First-principles data

* TaZn₃ (Pm-3m): r2SCAN meta-GGA elastic constant C11 227 GPa, elastic constant C12 106 GPa, elastic constant C44 103 GPa